Calculated properties

Within r2SCAN, orthorhombic Ga$_4$Pu (Imma, No. 74) is found to have a n(Pu 6d) per atom summed over filled states of 2.8, a normalized first moment of the occupied Pu 6d projected density of states about E$_F$ of -3.09 eV, a n(Pu 5f) per atom summed over filled states of 5.4, a normalized first moment of the occupied Pu 5f projected density of states about E$_F$ of -0.81 eV, a n(Ga 4s) per atom summed over filled states of 1.0 and a normalized first moment of the occupied Ga 4s projected density of states about E$_F$ of -5.94 eV.
Within r2SCAN, tetragonal Pt$_3$Pd (I4/mmm, No. 139) is found to have a n(Pd 4d) per atom summed over filled states of 9.2, a normalized first moment of the occupied Pd 4d projected density of states about E$_F$ of -2.90 eV, a n(Pt 5d) per atom summed over filled states of 8.9 and a normalized first moment of the occupied Pt 5d projected density of states about E$_F$ of -3.31 eV.
tetragonal Al$_4$InAg$_3$La$_2$ (P-4m2, No. 115) was studied in r2SCAN, where its n(In 5s) per atom summed over filled states equals 1.0, its normalized first moment of the occupied In 5s projected density of states about E$_F$ equals -6.34 eV, its n(In 5p) per atom summed over filled states equals 2.3, its normalized first moment of the occupied In 5p projected density of states about E$_F$ equals -3.10 eV, its n(Al 3p) per atom summed over filled states equals 2.3 and its normalized first moment of the occupied Al 3p projected density of states about E$_F$ equals -2.52 eV.
tetragonal Pt$_7$YSb$_2$P$_2$ (I4/mmm, No. 139) was studied in r2SCAN, where its n(Y 4d) per atom summed over filled states equals 2.2, its normalized first moment of the occupied Y 4d projected density of states about E$_F$ equals -3.77 eV, its n(Pt 5d) per atom summed over filled states equals 8.9, its normalized first moment of the occupied Pt 5d projected density of states about E$_F$ equals -3.76 eV, its n(Sb 5s) per atom summed over filled states equals 1.8 and its normalized first moment of the occupied Sb 5s projected density of states about E$_F$ equals -9.30 eV.